Calculated properties

At the GGA-PBEsol level, CsCl-type GaRu (remark: without LO-TO splitting) shows a highest optical phonon frequency at Γ of 223 cm-1.
At the PET-MAD-S 1.6 (machine-learned potential) level, Ge5Si (Imm2) (-3% uniaxial strain along [100], other dimensions held) (remark: without LO-TO splitting) shows a highest optical phonon frequency at Γ of 403 cm-1.